Computed values

Compound, Symmetry, Functional, net spin moment μS from a spin-orbit calculation [μB per formula unit]
Pb3Mn5V2O16, P-3m1, r2SCAN+U, 18.99
HfTi4Te8, C2, r2SCAN+rVV10, 3.57
C30H18CuN2O8Re2S10, P-1, r2SCAN+rVV10, 0.99
V4GaC2Sb, P-6m2, DFT-r2SCAN, 1.00
Fe5Ga3Sn2, Cmcm, DFT-r2SCAN, 11.72
V4WRu5, P4/mmm, DFT-r2SCAN, 2.36
Sr3Sb, Pnma, r2SCAN+rVV10, 0.99
Ta8O13(SO4)8, R-3, DFT-r2SCAN, 2.00
Ba4PtAg, C2/c, r2SCAN+rVV10, 0.33